First-principles data

TlPuO4 [P21/c]
functional: r2SCAN shifted to the HSE06 gap
RI at 589 nm (along b): 2.34
index of refraction at 42° to the a-axis for a wavelength of 589 nm: 2.37
refractive index n for 589 nm light polarised at 45° to the c axis: 2.54